Simulation summary

Calculations on tetragonal TiPt$_{7}$Si$_{2}$ (#139) with r2SCAN meta-GGA yield a Drude plasma frequency of 4.18 eV, an RMS Fermi velocity of 6.48 ×10⁵ m/s, a ρλ of 19.6 ×10⁻¹⁶ Ω m², a ħω_p,min of 3.47 eV, a maximum plasma frequency of 4.50 eV and a ρ × λ (best axis) of 17.3 ×10⁻¹⁶ Ω m².
With DFT (PBEsol), we obtain for TiWO5 (P21) an incompressibility of 155 GPa.
With r2SCAN meta-GGA, we obtain for orthorhombic LiHSeO$_{3}$ (#19) a ratio of bulk to shear moduli (K/G) of 1.78, a longitudinal speed of sound of 3.70 km/s, a transverse acoustic velocity of 2.10 km/s, an average sound velocity of 2.33 km/s, a Debye characteristic temperature of 300 K and a minimal lattice thermal conductivity (k$_{min}$) of 0.82 W/(m K).
Calculations on BaSrHfZrO6 (P21) with r2SCAN meta-GGA yield an average second-order on-site IFC of Ba atoms of 114 N/m, an average second-order on-site IFC of Sr atoms of 81 N/m, an average second-order on-site IFC of Hf atoms of 367 N/m, an average second-order on-site IFC of Zr atoms of 356 N/m and an average second-order on-site IFC of O atoms of 167 N/m.
With r2SCAN meta-GGA, we obtain for Ba6RhPt2Au (R3) a shear elastic modulus of 10.3 GPa, a Young's modulus of 27.2 GPa, a transverse contraction ratio of 0.32, a mass per unit volume of 6.38 g/cc, a modulus of hydrostatic compression of 25.7 GPa and a universal elastic anisotropy index of 0.26.
Calculations on the orthorhombic Li$_{3}$NiIr$_{5}$Zn (001) surface (#38) (ISPIN = 1) with r2SCAN meta-GGA yield a surface energy σ of 1.6 J m-2.
Calculations on ScZr2Nb12 (I4/mmm) with r2SCAN meta-GGA (remark: the magnetic order is undecided) yield a maximum on-site magnetic moment of 0.51 μ_B, a spontaneous magnetization of 0.06 T, a magnitude of the spin polarisation P at the Fermi energy of 5 % and an energy change from FM to the most stable non-FM ordering of 0.0 meV per magnetic atom.
With r2SCAN meta-GGA, we obtain for the (11-23) surface of Ta4NbRe5 (R-3m) a surface energy σ of 3.7 J m-2.